Calculations on ZrAg2In (space group P4mm) with DFT-LDA yield a density of states within about 0.2 eV of the Fermi level of 0.611 states/eV per atom and a mean Fermi velocity of 4.516 10⁵ m/s.
With r2SCAN meta-GGA, we obtain for rhombohedral RhAuF₆ (space group R-3, #148) (at 300 K) a lattice thermal conductivity (a) of 5.4 W/(m K), a lattice thermal conductivity (b) of 5.4 W/(m K) and a lattice thermal conductivity (c) of 7.4 W/(m K).
Calculations on cubic BiPtAs (space group P2₁3, #198) with HSE06 hybrid DFT yield a calculated band gap with spin-orbit coupling of 0.00 eV.
Calculations on rhombohedral Bi₃CmO₆ (space group R3, #146) with r2SCAN shifted to the HSE06 gap yield an onset of direct absorption at 1 per μm of 3.60 eV, a calculated onset above band gap of 0.28 eV, an onset of direct absorption at 10 per μm of 3.72 eV, a direct absorption at 589 nm of 0.00 per μm and an efficiency of an ideal solar cell 0.5 μm thick by direct absorption of 0.9 %.